Computed values

Q: What does DFT-r2SCAN give for C1 Ir1 Th3 [Cmcm]?
A: The volume of the conventional unit cell is 469.0 Å³, the number of atoms in the cell is 20 and the volume per atom is 23.45 Å³.

Task: estimate the r2SCAN+D3(BJ) result for C2 Hg1 N2 S2 [C2/m].
Answer: volume of the conventional unit cell 269.9 Å³ and number of formula units Z 2

Q: What does DFT-r2SCAN give for Bi1 Hg3 Pb2 Sr3 [P3m1]?
A: The volume of the conventional unit cell (9 atoms) is 285.8 Å³.

Q: What does PBE0 give for CaCu2O2 [I41/amd]?
A: The volume of the conventional unit cell (Z = 4) is 265.8 Å³.

Q: What does DFT-PBEsol give for Cu1 S1 Sb1 [Pnma]?
A: The volume of the conventional unit cell (12 atoms) is 262.0 Å³.

Q: What does DFT-r2SCAN give for GdNi4In [F-43m]?
A: The volume of the conventional unit cell is 345.2 Å³ and the number of formula units Z is 4.

Q: What does r2SCAN+rVV10 give for B2 Be11 C4 Si1 [P-4m2]?
A: The volume of the conventional unit cell (18 atoms) is 131.9 Å³.

Q: What does PBE+D3(BJ) give for Cd1 O6 Sn2 Zn3 [Pmm2]?
A: The volume of the conventional unit cell is 188.8 Å³, the number of formula units Z is 1 and the volume per atom is 15.73 Å³.

Q: What does GFN1-xTB (tight binding) give for ordered In₀.₂₅Ga₀.₇₅As [P-43m]?
A: The volume of the conventional unit cell is 194.4 Å³ and the number of atoms in the cell is 8.

Task: estimate the r2SCAN+rVV10 result for Au3NbTe4 [P-43m].
Answer: volume of the conventional unit cell (Z = 1) 239.3 Å³

Task: estimate the rev-vdW-DF2 result for S4 Se2 Sn2 Ti1 [Cm].
Answer: volume of the conventional unit cell 419.6 Å³ and number of atoms in the cell 18

Q: What does r2SCAN+U give for cadmium pyrotantalate [Fd-3m]?
A: The volume of the conventional unit cell (88 atoms) is 1122 Å³ and the volume per atom is 12.75 Å³.

Q: What does PET-MAD-S 1.6 (machine-learned potential) give for C1 Si9 [R3m]?
A: The volume of the conventional unit cell (hexagonal axes) is 543.9 Å³ and the number of atoms in the cell is 30.

Q: What does DFT-PBE give for Sr1 Zn2 [Fd-3m]?
A: The volume of the conventional unit cell is 556.0 Å³, the number of formula units Z is 8 and the volume per atom is 23.17 Å³.

Task: estimate the SCAN result for La5Si3 [I4/mcm].
Answer: volume of the conventional unit cell (Z = 4) 899.5 Å³

Q: What does PBEsol+D3(BJ) give for LiBa2O6Br [Fm-3m]?
A: The volume of the conventional unit cell is 507.6 Å³ and the number of formula units Z is 4.

Task: estimate the DFT-PBE result for mercurous molybdate [I4/mmm].
Answer: volume of the conventional unit cell 213.8 Å³, number of atoms in the cell 14 and volume per atom 15.27 Å³

Task: estimate the MACE-MPA-0 (machine-learned potential) result for Ca3 O9 Sr1 Ta2 [P6₃/m].
Answer: volume of the conventional unit cell 457.1 Å³, number of formula units Z 2 and volume per atom 15.24 Å³

Q: What does DFT-r2SCAN give for Ga1 Ge1 Pt1 [Pnma]?
A: The volume of the conventional unit cell (Z = 4) is 198.6 Å³.

Task: estimate the DFT-r2SCAN result for beta1-Cu₃Al [Fm-3m].
Answer: volume of the conventional unit cell (16 atoms) 193.3 Å³

Task: estimate the DFT-PBEsol result for Mg2 Rh2 Zn1 [P4/mbm].
Answer: volume of the conventional unit cell 159.3 Å³, number of atoms in the cell 10 and volume per atom 15.93 Å³

Task: estimate the DFT-r2SCAN result for Ir1 Sc3 Si3 [Pnma].
Answer: volume of the conventional unit cell (28 atoms) 476.8 Å³ and volume per atom 17.03 Å³

Q: What does r2SCANh give for Ag23 Cu1 O32 P8 [I-4]?
A: The volume of the conventional unit cell is 1723 Å³, the number of atoms in the cell is 128 and the volume per atom is 13.46 Å³.

Q: What does r2SCAN+rVV10 give for As2 Ca4 Ga1 Li1 Te3 [P2₁/c]?
A: The volume of the conventional unit cell (44 atoms) is 1183 Å³.